compound, space group, system, method, remark, cell volume per atom [Å3/atom]
LuSeF, P4/nmm, -, r²SCAN, -, 16.8
Ba2MnNbO6, Fm-3m, spins ferromagnetic, GGA-PBEsol, -, 13.0
Rh4Fe, I4/m, -, HSE, not the ground state, 13.5
Ca6CuPdGa6Sn4, P-62m, -, GGA-PBEsol, -, 22.1
Tl2LiAgThO4, Cm, -, r²SCAN, -, 19.5
Ta4Au, I4/m, +1% biaxial strain in the (110) plane, PET-OMAD-S (machine-learned potential), -, 17.6
Fe3AlN4, R3m, +1.2% biaxial strain in the (0001) plane, GGA-PBEsol, -, 9.6
Tl2AgAsSe4, P1, -, r2SCAN+rVV10, -, 27.0